{"compound": "Cs2ZnSnTe4", "space_group": "I-42m", "system": "(100) surface, 18.0 Å film", "method": "r2SCAN", "CBM depth below vacuum [eV]": 3.95}
{"compound": "Ba(AsF6)2", "space_group": "No. 1", "system": "Si on the As site, Wyckoff site 1a, x = 0.9, y = 0.67, z = 0.74", "method": "DD-RSH-CAM", "remark": "further charges may be stable", "E(1-/0) - E_VBM [eV]": 5.67, "E_CBM - E(1-/0) [eV]": 7.39}